[r2SCAN] Co6FeGe3 (space group P21/m): Fermi-level density of states = 0.39 per eV per atom
[r2SCAN] C15 W2Hf (space group Fd-3m): absorptive part of the interband relative permittivity at 3 eV = 19, absorptive part of the interband relative permittivity at 5 eV = 11